Simulation summary

Compound	Space group	Case	Functional	Result
Cs$_{3}$Rb$_{5}$Se$_{4}$	Pm	-	PBEsol	lowest optical-branch frequency at the BZ center (negative for an imaginary mode) 21.57 cm^-1; relative permittivity ε$_{r}$ (electronic contribution, averaged over directions) 4.023; long-wavelength refractive index n$_{∞}$ averaged over polarisation directions 2.006
IrN2	P21/c	+1.5% uniaxial strain along [100], other dimensions held	PET-OMat-S (machine-learned potential)	lowest optical-branch frequency at the BZ center (negative for an imaginary mode) 170.1 cm^-1
Co$_{3}$AgAu$_{3}$	I4mm	-	EAM (force field)	lowest optical-branch frequency at the BZ center (negative for an imaginary mode) 49.86 cm^-1
MgZnSn$_{2}$As$_{4}$	I$\bar{4}$	-	PBEsol	lowest optical-branch frequency at the BZ center (negative for an imaginary mode) 56.26 cm^-1
NbTiC	P4/nmm	-	PBEsol	lowest optical-branch frequency at the BZ center (negative for an imaginary mode) 132.7 cm^-1; phonon-limited resistivity along the c axis at room temperature 203.6 micro-ohm cm; EPC constant λ 0.494; electronic mean free path at room temperature 3.436 nm
InGaN$_{2}$	P3m1	uniaxial [0001] strain of -1%	PET-OMAD-S (machine-learned potential)	lowest optical-branch frequency at the BZ center (negative for an imaginary mode) 101.5 cm^-1
Y2IrSi	Amm2	-	PET-OMat-S (machine-learned potential)	lowest optical-branch frequency at the BZ center (negative for an imaginary mode) 94.92 cm^-1
TaSnS$_{2}$Se$_{2}$	P3m1	-	HSE06+D3(BJ)	lowest optical-branch frequency at the BZ center (negative for an imaginary mode) -60.20 cm^-1
BaRh$_{3}$B$_{2}$	P6/mmm	ε$_{biax}$ = -1% in the (0001) plane	PBEsol	lowest optical-branch frequency at the BZ center (negative for an imaginary mode) 87.42 cm^-1
BSi$_{2}$Sb	I$\bar{4}$2d	-	PBEsol	lowest optical-branch frequency at the BZ center (negative for an imaginary mode) 104.1 cm^-1
Ta$_{2}$MnFe	P4/mmm	-	PBEsol	lowest optical-branch frequency at the BZ center (negative for an imaginary mode) 99.74 cm^-1
rhombohedral antimony	R$\bar{3}$m	ε$_{biax}$ = +1% in the (11$\bar{2}$0) plane	PBEsol	lowest optical-branch frequency at the BZ center (negative for an imaginary mode) 91.26 cm^-1
Cu$_{2}$ZnSiS$_{2}$Se$_{2}$	Fmm2	-	HSE06	lowest optical-branch frequency at the BZ center (negative for an imaginary mode) 72.13 cm^-1
YCuMnGe$_{2}$	I$\bar{4}$m2	uniaxial [110] strain of -0.75%	MACE-MPA-0 (machine-learned potential)	lowest optical-branch frequency at the BZ center (negative for an imaginary mode) 96.29 cm^-1
BaMgAl	I4/mmm	uniaxial [110] strain of +2%	HSE06	lowest optical-branch frequency at the BZ center (negative for an imaginary mode) 67.47 cm^-1
CoCu$_{5}$	Cmmm	in the unit cell of PdCu$_{5}$	EAM (force field)	lowest optical-branch frequency at the BZ center (negative for an imaginary mode) 116.9 cm^-1